Calculated properties

| formula | space group | functional | cell volume [Å³] | number of formula units Z | volume per atom [Å³] |
|---|---|---|---|---|---|
| Sc4MgSi2 | Pbcm, #57 | DFT (r2SCAN) | 1162 | 8 | 20.75 |